Formula & Symmetry & Method & Mean intraband plasma frequency [eV] \\
\hline
SrCaAlGeO$_{6}$ & F-43m & r2SCAN+rVV10, from the Fermi surface & 2.47 \\
ScTiN$_{2}$ & R-3m & r2SCAN, from the Fermi surface & 5.69 \\
TiAs & P6$_{3}$/mmc & r2SCAN, from the Fermi surface & 2.57 \\
YGa$_{2}$ & P6/mmm & r2SCAN, from the Fermi surface & 4.78 \\
Sc$_{4}$SiN$_{3}$ & P6$_{3}$/mmc & r2SCAN, from the Fermi surface & 3.35 \\
TaWC$_{2}$ & P4/mmm & r2SCAN, from the Fermi surface & 8.61 \\
VNi$_{4}$Zn$_{3}$ & I4/mmm & r2SCAN, from the Fermi surface & 3.42 \\